the iron titanium nitride FeTi5N6 (No. 12) was studied in DFT-r2SCAN, where its resistivity times mean free path along worst axis equals 15.6 ×10⁻¹⁶ Ω m² and its spin polarisation of current equals -8 %. Within DFT-r2SCAN, the aluminum titanium nitride AlTi7N8 (No. 225) is found to have a shear modulus of 194 GPa, a Young's modulus of 476 GPa, a Poisson ratio of 0.23, a density of 5.26 g/cm³, a hydrostatic bulk modulus of 293 GPa and a universal anisotropy index of 0.08. Within r²SCAN+rVV10 with HSE06 band edges, an O atom occupying an As lattice site (O_As) in rubidium magnesium arsenide Rb2Mg5As4 (No. 63) (on the 8f position with (x, y, z) = (0, 0.27, 0.1)) is found to have a transition level above valence band (+1/0) of 1.46 eV, a transition level below conduction band (+1/0) of 0.64 eV, a transition level above valence band (0/-1) of 2.02 eV and a transition level below conduction band (0/-1) of 0.08 eV. Within a dielectric-dependent hybrid+SOC, the YScO3/K0.5Na0.5Ta0.25Nb0.75O3 heterojunction (substrate: SrTiO3(001)) (remark: this method failed a lab check: barrier for electrons) is found to have an electron barrier from the first layer into the second of -3.427 eV. Within DFT-r2SCAN, Cr2SiB2 (Cmmm) is found to have a mean Bader charge (Cr) of 0.70 e, a mean Bader charge (Si) of 0.45 e and a mean Bader charge (B) of -0.93 e. A Mg atom occupying a Li lattice site (Mg_Li) in LiCuCO3 (No. 14) was studied in r²SCAN with HSE06 band edges, where its zero phonon line (hole capture at charge -1) equals 2.18 eV. Gd(NO3)(OH)2 (No. 4) was studied in DFT-r2SCAN, where its cohesive energy equals 4.66 eV per atom. Within AM05, the neutral Fe self-interstitial (Fe_i) in Fe-Al compound FeAl5 (No. 11) (36-atom host supercell) is found to have a density of states within about 0.4 eV of the Fermi level of 0.433 states/eV per atom. Within DFT-r2SCAN, Ti2CoNiPt2Al2 (No. 115) is found to have a nearest neighbours (Ti–Ni) of 2.62 Å, a nearest neighbours (Ti–Pt) of 2.62 Å, a nearest neighbours (Co–Al) of 2.63 Å and a nearest neighbours (Pt–Al) of 2.63 Å. the Mo-Ni-Pt compound MoNi2Pt5 (No. 55) was studied in DFT-r2SCAN, where its states at the Fermi level per eV per atom of its element (Mo 4d) equals 1.45, its states at the Fermi level per eV per atom of its element (Ni 3d) equals 1.03 and its states at the Fermi level per eV per atom of its element (Pt 5d) equals 0.64. P213 FeSi(100) on P63cm YInO3(10-10) was studied in r²SCAN+rVV10 with HSE06 band edges, where its valence offset (film less substrate) equals 2.81 eV and its conduction offset (film less substrate) equals 0.69 eV. Ba2CaCu2ZnO6 (No. 123) (300 K) was studied in DFT-r2SCAN, where its lattice thermal conductivity equals 3.5 W/(m K), its isotopically pure lattice thermal conductivity equals 3.5 W/(m K), its lattice thermal conductivity in 100 nm grains equals 2.8 W/(m K), its lattice thermal diffusivity equals 1.5 mm²/s, its isochoric heat capacity equals 2.28 MJ/(m³ K) and its heat capacity weighted anharmonic linewidth percent of frequency equals 3.6. Within HSE06+SOC, the InAlN (In fraction 0.125)/AlGaN (Al fraction 0.375) heterojunction (substrate: AlN(0001)) (remark: this method failed a lab check: barrier for holes) is found to have a hole barrier from the first layer into the second of -0.182 eV. Within DFT-PBEsol, the niobium carbide Nb3C2 (No. 167) is found to have a bulk modulus of 273 GPa. ZrCuGeAs (No. 129) was studied in DFT-PBEsol, where its computed band gap equals 0.00 eV. NiSn(BO3)2 (R-3) (at 600 K) was studied in r²SCAN+U, where its lattice thermal conductivity within one 100 nm grain (a) equals 6.3 W/(m K), its lattice thermal conductivity within one 100 nm grain (b) equals 6.3 W/(m K) and its lattice thermal conductivity within one 100 nm grain (c) equals 4.5 W/(m K). Ni3Si on Si(111) was studied in DFT-r2SCAN, where its interface energy equals 0.600 J/m². the Mg-Zn-Ga compound MgZn6Ga (No. 25) was studied in DFT-r2SCAN, where its absorption of a small sphere in water (400 to 700 nm) equals 5.6 μm²/μm³ and its absorption of a small sphere in water (700 to 1350 nm) equals 2.1 μm²/μm³. TlTaOBr2Cl2 (C2) was studied in r²SCAN+rVV10, where its energy above hull equals 7 meV/atom, its cohesive energy equals 4.40 eV/atom, its density equals 5.82 g/cm³ and its formation energy with spin-orbit coupling equals -1.637 eV/atom. Within r²SCAN+DMFT at 600 K with a fixed double counting, paramagnetic, LiY4Co3C4 (Fmmm) (double counting: fixed, bands: r2scan, kelvin: 600) is found to have a paramagnet's gap by DMFT of 0.0 eV, a paramagnet's largest lasting local moment along one axis by DMFT of 0.82 μB and a largest instantaneous local moment along one axis by DMFT of 1.59 μB. Within DFT-r2SCAN, Y2RhGa2 (C2/m) is found to have an elastic constant (C46) of 0.3 GPa. Within MACE-MPA-0 (machine-learned potential), CuAuO2 (R-3m) is found to have a lowest optical phonon at the zone centre (negative if imaginary) of -135.4 cm⁻¹. Within DFT-r2SCAN, the Sc-In-Ga compound Sc5InGa6 (No. 71) is found to have a field gradient Vzz (In) of -13.7 ×10²¹ V/m², a field gradient's asymmetry (In) of 0.58, a quadrupole coupling size (In) of 256 MHz and a highest NQR line (In) of 41.4 MHz. Within r²SCAN+rVV10 with HSE06 band edges, the SrO(100) (Fm-3m)/CaSnF6(11-20) (R-3) heterojunction is found to have a valence offset (film less substrate) of 6.38 eV and a conduction offset (film less substrate) of 3.19 eV.